GGA-PBE gives cubic cesium molybdenum mercury fluoride (Cs₂MoHgF₆) (space group No. 225) a conventional cell volume (Z = 4) of 1006 Å³.
r²SCAN gives double perovskite tricalcium tellurate a unit cell volume of 259.6 Å³ and a number of atoms in the cell of 20.
r²SCAN gives hexagonal barium carbide (BaC₆) (space group No. 194) a unit cell volume of 171.4 Å³ and a number of formula units Z of 2.
PET-OMAD-S (machine-learned potential) gives tetragonal Cd₄SeTe₃ (space group No. 115) a volume of the unit cell (8 atoms) of 261.1 Å³.
r²SCAN gives tetragonal rhodium tin silicide (Rh₅SnSi) (space group No. 123) a unit cell volume (Z = 1) of 104.1 Å³.
PET-MAD-S 1.6 (machine-learned potential) gives rock-salt ZrC (space group Fm-3m) a unit cell volume (Z = 4) of 105.4 Å³.
r2SCAN+rVV10 gives monoclinic Mo₄S₂SeTe₅ (space group No. 6) a unit cell volume of 278.6 Å³ and a number of formula units Z of 1.
LDA predicts that rock-salt HfN (space group Fm-3m) has a unit cell volume of 89.19 Å³ and a number of atoms in the cell of 8.
r²SCAN gives tetragonal C₂SiTi (space group No. 115) a unit-cell volume (4 atoms) of 46.96 Å³ and a volume per atom of 11.74 Å³.
PET-OMat-S (machine-learned potential) gives triclinic AlInLi₂S₃Se (space group No. 1) a cell volume of 180.2 Å³ and a number of atoms in the cell of 8.
PET-OMAD-S (machine-learned potential) gives wurtzite ZnTe (space group P63mc) a unit cell volume of 112.1 Å³ and a number of formula units Z of 2.
GGA-PBE predicts that monoclinic AsP₂Y₄ (space group No. 10) has a cell volume V of 181.3 Å³ and a number of formula units Z of 1.